compound	symmetry	case	theory	result
beryllia	Pbam	temperature: 300, bands: hse06, carriers: holes, doping: 19	AMSET (r2SCAN's bands fitted to HSE06's, with spin-orbit coupling)	mobility of holes at 300 K by AMSET 164 cm²/(V s); mobility of holes at 300 K by AMSET along the second-best axis 68 cm²/(V s); share of polar phonons in the pure crystal's scattering of holes at 300 K 77 %; mobility with 10¹⁹ holes per cm³ at 300 K by AMSET 26 cm²/(V s); conductivity with 10¹⁹ holes per cm³ at 300 K by AMSET 42 S/cm; Seebeck coefficient with 10¹⁹ holes per cm³ at 300 K by AMSET 373 μV/K
wurtzite-kesterite Ag2ZnSiS4	-	temperature: 300, bands: hse06, carriers: holes, doping: 19	AMSET (r2SCAN's bands fitted to HSE06's, with spin-orbit coupling)	mobility of holes at 300 K by AMSET 19 cm²/(V s); mobility of holes at 300 K by AMSET along the second-best axis 19 cm²/(V s); share of polar phonons in the pure crystal's scattering of holes at 300 K 92 %; rate at which polar phonons scatter holes in the pure crystal at 300 K 76.9 per ps; mobility with 10¹⁹ holes per cm³ at 300 K by AMSET 20 cm²/(V s); conductivity with 10¹⁹ holes per cm³ at 300 K by AMSET 32 S/cm
pyrite-type MgSe2	Pa-3	temperature: 300, carriers: holes, doping: 19	AMSET in r2SCAN with spin-orbit coupling	mobility of holes at 300 K by AMSET 30 cm²/(V s); Seebeck coefficient with 10¹⁹ holes per cm³ at 300 K by AMSET 438 μV/K; peak power factor with holes at 300 K by AMSET 54.5 μW/(cm K²)